DFT results

PdAg4Au4 in I4/mmm by r2SCAN meta-GGA -> g(EF) 0.27 per eV per atom